Computed values

At the PBEsol level, Pb2SnHgTe4 (I4/mmm) shows a cell volume of 1001 Å³, a number of formula units Z of 4 and a volume per atom of 31.28 Å³. According to PBEsol, Bi2GeTe4 (R-3m, #166) has a cell volume (hexagonal axes, 21 atoms) of 657.9 Å³. According to PBE, NpOsZn (R3m, #160) has a cell volume (hexagonal axes) of 650.9 Å³ and a number of formula units Z of 12. According to r²SCAN, Y10Pt5Sb (P4/nbm, #125) has a cell volume (Z = 2) of 798.1 Å³. At the r²SCAN level, Mn7O8(AsO4) (P-4m2, #115) shows a cell volume (Z = 1) of 227.4 Å³ and a volume per atom of 11.37 Å³. At the r²SCAN level, Ba6InGa (I4/mmm, #139) shows a cell volume of 824.5 Å³ and a number of formula units Z of 2. According to r²SCAN, Sr2FeCrO6 (Fm-3m) has a cell volume (40 atoms) of 453.2 Å³. At the r²SCAN level, Th3Ni4Si4 (Immm, #71) shows a cell volume (22 atoms) of 389.4 Å³. At the GAM level, Ga2SiS (I-42d) shows a cell volume of 366.0 Å³ and a number of atoms in the cell of 16. According to r2SCAN+U, Co2P2O7 (P-1) has a cell volume (11 atoms) of 119.1 Å³. At the r²SCAN level, Sc3RuPt2Ge3 (Amm2) shows a cell volume of 301.5 Å³ and a number of formula units Z of 2. According to r²SCAN, SrLaNiCoO6 (I-4) has a cell volume (Z = 2) of 222.8 Å³. According to r²SCAN, NaCaTiTaO6 (Pc) has a cell volume (Z = 2) of 228.6 Å³. According to r²SCAN, CuPdBiSe3 (P2_12_12_1, #19) has a cell volume (Z = 4) of 554.6 Å³ and a volume per atom of 23.11 Å³. According to HSE12s, Mo2P3 (P-6m2, #187) has a cell volume (5 atoms) of 75.54 Å³. According to r²SCAN, Sc2Au2Zn3 (C2/m) has a cell volume (Z = 2) of 245.6 Å³. According to r2SCAN+rVV10, BaSbO2Cl (Cmcm) has a cell volume (20 atoms) of 411.2 Å³. At the r2SCAN+rVV10 level, CdHgS2 (P3m1, #156) shows a cell volume of 101.3 Å³, a number of atoms in the cell of 4 and a volume per atom of 25.33 Å³. According to vdW-DF3-opt1, Hf4Cr (I4/m, #87) has a cell volume (Z = 2) of 192.4 Å³. At the r2SCAN+D4 level, SbI3Br2Cl6 (P-1, #2) shows a cell volume of 406.9 Å³, a number of atoms in the cell of 12 and a volume per atom of 33.91 Å³. According to LDA, L12 CrPt3 (Pm-3m) has a cell volume (Z = 1) of 56.17 Å³. At the PBEsol level, PtRu3GeSi3 (Pm, #6) shows a cell volume (Z = 1) of 111.3 Å³ and a volume per atom of 13.92 Å³. At the r²SCAN level, V13S24 (C2/m, #12) shows a cell volume (Z = 2) of 1331 Å³ and a volume per atom of 17.98 Å³. According to SOGGA, In2Ga2AsSb3 (Pm, #6) has a cell volume of 236.1 Å³ and a number of atoms in the cell of 8.